First-principles data

At the PET-OMat-S (machine-learned potential) level, MnZnTe2 [P-4m2] (remark: not the ground state) shows a unit cell volume of 122.8 Å³ and a number of atoms in the cell of 4.

At the r2SCAN level, iron pyrite (FeS2) shows a volume of the unit cell of 157.8 Å³ and a number of formula units Z of 4.

According to r2SCAN, Mg2IrH7 (magnesium iridium hydride) [R-3m] has a unit cell volume (hexagonal axes, 30 atoms) of 303.3 Å³.

At the PBE+D4 level, cinnabar mercury telluride shows a cell volume V of 181.6 Å³ and a number of atoms in the cell of 6.

According to r2SCAN, In5AlPNAs3Sb [P1] has a unit cell volume of 305.2 Å³ and a number of atoms in the cell of 12.

At the PBEsol level, ZnNa2SiSe4 [I-42m] shows a unit cell volume of 351.8 Å³ and a number of atoms in the cell of 16.

According to PBE, WAs (tungsten arsenide) [I4_1md] has a volume of the unit cell (Z = 4) of 132.2 Å³ and a volume per atom of 16.52 Å³.

At the SevenNet-0 (machine-learned potential) level, intermetallic ThRh2 [Fd-3m] shows a unit cell volume of 449.6 Å³ and a number of formula units Z of 8.

According to r2SCAN, intermetallic TaZnGaMg [I-4m2] has a conventional cell volume (8 atoms) of 130.4 Å³ and a volume per atom of 16.31 Å³.

At the MACE-MPA-0 (machine-learned potential) level, ZnCdSSe [P3m1] shows a unit cell volume of 299.8 Å³, a number of formula units Z of 3 and a volume per atom of 24.98 Å³.

According to optPBE-vdW, CdKSbCl6 [P312] has a volume of the unit cell (Z = 1) of 277.0 Å³.

According to r2SCAN, TiW3N2 (titanium tungsten nitride) [Imm2] has a unit cell volume (12 atoms) of 144.0 Å³ and a volume per atom of 12.00 Å³.

At the PBE level, NbN [I41md] shows a cell volume (8 atoms) of 87.54 Å³.

According to r2SCAN, Cs2PdI6 (cesium palladium iodide) [I4/mmm] has a conventional cell volume of 766.3 Å³, a number of formula units Z of 2 and a volume per atom of 42.57 Å³.

At the r2SCAN+rVV10 level, Ba2AgAu4Sb3 (barium silver gold antimonide) [P-4m2] shows a unit cell volume of 255.5 Å³, a number of formula units Z of 1 and a volume per atom of 25.55 Å³.

At the r2SCAN level, Ca3NiGa3Ge2 (calcium nickel gallium germanide) [P-62m] shows a unit cell volume of 176.8 Å³ and a number of formula units Z of 1.

At the MACE-MPA-0 (machine-learned potential) level, LiCo2Si (lithium cobalt silicide) [Fm-3m] shows a unit cell volume (Z = 4) of 164.5 Å³.

At the r2SCAN level, cubic barium zirconate [Pm-3m] shows a cell volume of 74.42 Å³ and a number of atoms in the cell of 5.

At the r2SCAN+rVV10 level, PbCdB2O6 [R-3] shows a cell volume (hexagonal axes, 30 atoms) of 335.4 Å³ and a volume per atom of 11.18 Å³.

At the r2SCAN+D3 level, Cs3Bi2Br9 [P-3m1] shows a volume of the unit cell (14 atoms) of 537.3 Å³ and a volume per atom of 38.38 Å³.

According to PBEsol, cubic calcium ruthenium trioxide [Pm-3m] (remark: not the ground state) has a unit cell volume of 57.97 Å³ and a number of formula units Z of 1.

At the MACE-MPA-0+D3(BJ) (machine-learned potential) level, ScGaO3 (scandium gallium oxide) [Pm-3m] shows a unit cell volume (5 atoms) of 53.19 Å³.

At the MACE-MPA-0 (machine-learned potential) level, Mg2ScCu [F-43m] shows a cell volume V of 303.8 Å³, a number of formula units Z of 4 and a volume per atom of 18.99 Å³.

At the PBE level, Ta3N4 (tantalum nitride) [P2_1/m] shows a cell volume V of 146.2 Å³ and a number of formula units Z of 2.